{"formula": "(111) Hf2CuGa3 surface", "sg": "Cm, no. 8", "xc": "RPBE", "remark": "on the HfGa side of (111), next to Ga and Hf", "activation barrier E_a for dissociating gaseous N2 on the surface, calculated with the RPBE functional [eV]": 0.23, "activation barrier E_a for N2(ads) dissociation calculated with the RPBE functional [eV]": 0.71, "E_TS for N2 dissociation in RPBE [eV]": 0.23, "RPBE dissociative adsorption energy of N2 (adjacent fragments) [eV]": -2.14}